Calculated properties

| crystal | space group | system | functional | remark | result | measured |
|---|---|---|---|---|---|---|
| LaTlSSe | P-6m2 | on the lattice of YTlSSe | PBEsol | - | frequency of the lowest Γ-point optical mode (negative values denote imaginary frequencies) 42.69 cm-1; ε_∞ (isotropic average) 8.948; direction-averaged n(0) 2.991; n_e − n_o 0.168 | - |
| W-Ni compound W4Ni9 | R-3m, #166 | (10-11) face, 11.8 Å thin film | PBEsol | - | workfunction 4.8 eV | - |
| sodium tantalum sulfide NaTaS6 | Cc, #9 | - | r2SCAN | - | E_above_hull 10 meV/atom; atomization energy per atom 4.10 eV per atom; crystal density 3.81 g/cm^3; ΔE_f with SOC -0.756 eV per atom | - |
| Ca-Mg-Ag compound Ca12MgAg6 | Im-3, #204 | - | r2SCAN | - | EFG asymmetry parameter η at the Ag site 0.13 | - |
| Y4Fe7Ge6 | Im-3m | - | r2SCAN | - | V_zz at the Y nucleus 8.73 ×10²¹ V/m²; EFG asymmetry parameter η at the Y site 0.00; V_zz at the Ge nucleus 10.4 ×10²¹ V/m²; EFG asymmetry parameter η at the Ge site 0.06; magnitude of the Ge quadrupole coupling constant 49.3 MHz; highest nuclear quadrupole resonance frequency of germanium 8.22 MHz | - |
| TaPdTe2 | P21/c | - | r2SCAN+rVV10 | - | average QTAIM charge of Pd -0.54 e; average QTAIM charge of Ta 1.27 e; average QTAIM charge of Te -0.37 e | - |
| 211 MAX phase Ta2AlC | - | - | r2SCAN | - | orientation-averaged linear CTE (100 K) 3.1 ppm/K; orientation-averaged linear CTE (200 K) 5.1 ppm/K; orientation-averaged linear CTE (300 K) 6.0 ppm/K; orientation-averaged linear CTE (400 K) 6.5 ppm/K; orientation-averaged linear CTE (500 K) 6.8 ppm/K; orientation-averaged linear CTE (700 K) 7.1 ppm/K | linear thermal expansion coefficient = 8 10⁻⁶/K (211 MAX phase, polycrystal, dilatometry) |
| Hf4ZrN5 | R3m | - | r2SCAN with the coupling to phonons | - | γ (r2SCAN) 16.23 mJ/(mol K²) | - |
| Sn2SSeTe2 | Pm | - | HSE06+D3(BJ) | - | E_f -0.3 eV per atom | - |
| Ni-V-Ga compound Ni2VGa | Fm-3m, #225 | (211) face, nonmagnetic calculation | r2SCAN | - | surface energy 2.2 J m⁻² | - |
| lithium barium copper oxide LiBa2Cu3O6 | Fmmm, #69 | (111) face, terminated by half a layer of Cu, with O beneath, from the bulk band edges | HSE06 | - | surface ionisation energy 5.4 eV | - |
| Zn2SnSiP4 | I-4, #82 | Si vacancy | r2SCAN with HSE06 band edges | further charges may be stable | ZPL energy for electron capture by the +1 charge state 1.52 eV; reorganization energy for electron capture by the q = +1 defect 0.23 eV; mean phonon energy E_ph for capture of an electron by the +1 charge state 27 meV; lower-bound estimate of the Huang–Rhys parameter S for electron trapping in charge state +1 8.3; classical nonradiative multiphonon (NMP) barrier for electron capture in charge state +1 1.84 eV; luminescence peak if a centre of charge +1 captures an electron radiatively 1.29 eV | - |
| cubic cobalt monogermanide | - | -3.6% (001) biaxial strain | PET-OMat-S (machine-learned potential) | - | energy difference ΔE with respect to the unstrained lattice 25.00 meV/atom; mean in-plane stress σ_∥ (positive = tensile) -9.323 GPa | - |
| Ga2SbTe3 | Immm | (103) surface | RPBE | - | surface energy 0.1 J m⁻² | - |
| tellurium trioxide | Pnna, #52 | for T = 600 K | r2SCAN | - | frequency at 50% cumulative lattice thermal conductivity 57 cm-1; frequency at 90% cumulative lattice thermal conductivity 162 cm-1 | - |
| C11H8Br3O7Re | P-1, #2 | - | r2SCAN+rVV10 | - | m_e* 23.00 m_0 | - |